Calculated properties

Crystal  Space group  System  Theory  Remark  Result
monoclinic Ni(H2PO2)2·6H2O  C2/c  -  r2SCAN+rVV10  -  net magnetic moment μ 0.1 μB per atom
tetragonal Nb5W4Ta  P4/mmm  -  r²SCAN  -  mass per unit volume 13.44 g/cm3; ⟨dNN⟩ 2.795 angstrom; lattice parameter along the a axis 3.239 angstrom; lattice parameter c 16.26 angstrom; mean distance between the tantalum site and the 8 closest atoms 2.857 angstrom
orthorhombic La4Cu2LiZnSi4  Imm2  -  SevenNet-l3i5 (machine-learned potential)  -  GH 33.01 GPa; polycrystalline Young's modulus (Hill) 86.60 GPa; ω_max(Γ) of the simulation cell 467.6 1/cm; ν (Hill average) 0.311; aggregate compressional wave velocity VP 4.704 km/s; speed of sound (shear waves, polycrystal) 2.462 km/s
tetragonal Pt2CuIn  P4/mmm  holes  r2SCAN with spin–orbit coupling  The undoped crystal's own electrons and holes change the coefficient by 10 μV/K or more up to 10²¹ per cm³ at 300 K, up to 10²¹ at 600 K and up to 10²¹ at 900 K, and the second set's often at heavier doping and lower temperature too. Those values hang on the overlap, and on giving electrons and holes the same relaxation time  thermoelectric power (TEP) at 900 K with doping of 1e+18 per cubic centimetre 1 μV/K; thermoelectric power (TEP) at 900 K with doping of 1e+19 per cubic centimetre 1 μV/K; thermoelectric power (TEP) at 900 K with doping of 1e+20 per cubic centimetre 1 μV/K; thermoelectric power (TEP) at 900 K with doping of 1e+21 per cubic centimetre 2 μV/K
CaMgTi2O6  C2/c  -  r²SCAN  -  non-SOC r2SCAN band gap 4.17 eV
diamond-structured C (001) covered by Ir (001)  -  -  r2SCAN+rVV10  -  equilibrium interfacial distance d0 1.85 angstrom
hexagonal TaTi3C2N2  P-6m2  -  DFT-LDA  -  density of states within about 0.2 eV of the Fermi energy 0.390 states/eV per atom
rhombohedral RuSiP3O11  R-3c  T = 300 K  r²SCAN  -  percentage ratio of third-order to harmonic forces under classical thermal sampling 13; percent of heat-carrying phonon scattering due to four-phonon processes 15; percentage contribution of tunneling to thermal conductivity 12
TaRuCoAl  P4mm  -  PET-OMat-S (machine-learned potential)  -  lowest optical phonon frequency at Γ (imaginary shown as negative) 140.7 1/cm
triclinic C12H22CoO6  P-1  -  r2SCAN+rVV10  -  convex hull distance ΔE_hull 140 meV/atom; energy of cohesion 4.46 eV atom⁻¹; mass per unit volume 1.53 g/cm3
triclinic CuPbAsO4  P-1  +1.5% isotropic strain within the (001) plane  r²SCAN  -  lowest optical phonon frequency at Γ (imaginary shown as negative) 46.47 1/cm; average high-frequency dielectric constant 4.253; long-wavelength index of refraction (isotropic average) 2.062
Cs2K2LiInSn3  Cc  -  r²SCAN  -  mean atomic volume 41 A^3/atom
monoclinic Ga4Al2N5Sb  Cm  -  PET-OMAD-S (machine-learned potential)  doubtful: it relaxed to a cell whose proportions differ from the given one's by over 8%  GH 69.01 GPa; polycrystalline Young's modulus (Hill) 176.9 GPa; ν (Hill average) 0.282; aggregate compressional wave velocity VP 6.447 km/s; speed of sound (shear waves, polycrystal) 3.554 km/s; Debye temperature (elastic) 497.9 K
tetragonal MnFeSe2  P-4m2  T = 300 K  r2SCAN+rVV10  -  κL along a in a single 100 nm grain 6.7 W/mK; intragrain lattice thermal conductivity along b for a grain size of 100 nm 6.7 W/mK; c-axis κph within one 100 nm crystallite 1.1 W/mK
triclinic Ba6Mg11F34  P-1  T = 600 K  r²SCAN  -  ω at 50% κph accumulation (100 nm grains) 42 1/cm; ω at 90% κph accumulation (100 nm grains) 275 1/cm
cubic YGe64  P-43m  -  revTPSS  -  mean atomic volume 24 A^3/atom
Rb2Ag3In  Pmma  -  r²SCAN  -  rms Fermi velocity 5.89 10⁵ m/s; ωp,a 2.03 eV; unscreened plasma frequency along b 2.03 eV; ħω_p,c 2.29 eV
orthorhombic SrZnOTe  Pnma  -  HSE  -  computed band-gap energy 2.8 eV
Sr2CuGaO3S  P4/nmm  interstitial H  r2SCAN with HSE06 band edges  -  (+1/−1) defect level above the top of the valence band 1.27 eV; (+1/−1) defect level below the bottom of the conduction band 0.79 eV
RhGeSe4  C2/m  -  r2SCAN+rVV10  -  orbital-resolved DOS at EF for Rh 4d (eV⁻¹ per Rh atom) 0.48; orbital-resolved DOS at EF for Ge 4s (eV⁻¹ per Ge atom) 0.011; orbital-resolved DOS at EF for Ge 4p (eV⁻¹ per Ge atom) 0.059; orbital-resolved DOS at EF for Se 4p (eV⁻¹ per Se atom) 0.50
tetragonal Ni6AlSe2  I4mm  -  PET-OMat-S (machine-learned potential)  -  formation energy -0.3 eV atom⁻¹
tetragonal NaYCd2O4  I4/mmm  -  HSE  -  computed minimum direct band gap 2.87 eV; computed band gap with SOC 1.96 eV
orthorhombic ZnCd4SSe4  Imm2  applied [100]–[010] shear of +1.5%  GGA-PBEsol  -  computed direct gap Eg,dir 0.595 eV
Sr2HoNbO6  P21/c  -  r²SCAN  -  ν of the strongest IR band 504 1/cm; IIR of the strongest band 1330 km/mol; ΣI_IR 12184 km/mol; maximum polar-mode LO frequency ωLO 707 1/cm
cubic perovskite SrFeO3  -  sodium dopant on a strontium site, 1/7 substitution  PBEsol+DMFT  -  largest long-lived d-shell local moment in the paramagnetic state 3.569 μ_B; maximum equal-time d-shell moment 3.753 μ_B
trigonal Cm2O3  P-3m1  -  r2SCAN shifted to the HSE06 gap  -  n(0) 2.17; high-frequency relative permittivity 4.72; real part of the complex refractive index at 589 nm 2.22; static electronic birefringence 0.022; birefringence at a wavelength of 589 nm 0.023; Abbe number 32
monoclinic Ba2Ti3O8  C2/m  -  r²SCAN  -  EFG Vzz (Ba) -22.7 ×10²¹ V/m²; Ba-site field-gradient asymmetry parameter 0.31; absolute value of the nuclear quadrupole coupling constant of barium 129 MHz; position of the highest-frequency peak in the barium NQR spectrum 65.8 MHz
orthorhombic TlHCO2  Pnna  hydrogen interstitial, host decomposition products as atomic reservoirs  r2SCAN with HSE06 band edges  -  defect formation energy with EF halfway between the VBM and CBM 0.92 eV
amorphous Al0.6Mg0.4O1.11N0.12 on GaN  -  -  dielectric-dependent PBE0  a learned potential made the glass  computed Eg,ins 5.905 eV
BaCaMgSbAs  Cmc21  at 300 K  r2SCAN+rVV10  -  frequency below which phonons contribute 50% of κL 41 1/cm; frequency below which phonons contribute 90% of κL 100 1/cm
orthorhombic CeRu2Al10  Cmcm  -  r²SCAN  -  EFG Vzz (Ru) 2.36 ×10²¹ V/m²; Ru-site field-gradient asymmetry parameter 0.54; absolute value of the nuclear quadrupole coupling constant of ruthenium 26.2 MHz; position of the highest-frequency peak in the ruthenium NQR spectrum 7.49 MHz
C14H14MnN10  P21/c  -  r2SCAN+rVV10 shifted to the HSE06 gap  -  computed energy difference ΔE (absorption onset minus band gap) 0.06 eV; lowest photon energy with direct absorption coefficient α_dir ≥ 10 μm⁻¹ 3.75 eV; α at 589 nm (direct transitions only) 3.8 per μm; maximum theoretical PV efficiency for a 0.5-micrometer-thick absorber (direct absorption only) 13.7 %